Simulation summary

r²SCAN+rVV10 predicts that InAsS3 [Cmc2_1, #36] has a percent change of axes for 1 percent of volume (a) of 0.09, a percent change of axes for 1 percent of volume (b) of 0.70 and a percent change of axes for 1 percent of volume (c) of 0.21.

r²SCAN predicts that Ni3C [R-3c] has a percent change of axes for 1 percent of volume (a) of 0.33 and a percent change of axes for 1 percent of volume (c) of 0.34.

r²SCAN predicts that Zr5Pt3 [P6_3/mcm, #193] has a percent change of axes for 1 percent of volume (a) of 0.32 and a percent change of axes for 1 percent of volume (c) of 0.36.

r²SCAN gives Y5Pt3 [P6_3/mcm, #193] a percent change of axes for 1 percent of volume (a) of 0.22 and a percent change of axes for 1 percent of volume (c) of 0.56.

r²SCAN+rVV10 gives ZnBeTe2 [Pmn2_1, #31] a percent change of axes for 1 percent of volume (a) of 0.36, a percent change of axes for 1 percent of volume (b) of 0.32 and a percent change of axes for 1 percent of volume (c) of 0.32.

r²SCAN+rVV10 gives Zn4MnTe4Se [I-4] a percent change of axes for 1 percent of volume (a) of 0.34 and a percent change of axes for 1 percent of volume (c) of 0.32.

r²SCAN predicts that La2O2Se [P-3m1, #164] has a percent change of axes for 1 percent of volume (a) of 0.35 and a percent change of axes for 1 percent of volume (c) of 0.30.

r²SCAN gives BaSrO2 [R-3m] a percent change of axes for 1 percent of volume (a) of 0.35 and a percent change of axes for 1 percent of volume (c) of 0.31.

r²SCAN gives Be2GeSiP4 [I-4, #82] a percent change of axes for 1 percent of volume (a) of 0.34 and a percent change of axes for 1 percent of volume (c) of 0.32.

r²SCAN gives RbNd2CuS4 [Cmcm, #63] a percent change of axes for 1 percent of volume (a) of 0.30, a percent change of axes for 1 percent of volume (b) of 0.38 and a percent change of axes for 1 percent of volume (c) of 0.31.

r²SCAN gives Ni2B [I4/mcm] a percent change of axes for 1 percent of volume (a) of 0.29 and a percent change of axes for 1 percent of volume (c) of 0.41.

r²SCAN predicts that WGe2 [I4/mmm, #139] has a percent change of axes for 1 percent of volume (a) of 0.34 and a percent change of axes for 1 percent of volume (c) of 0.33.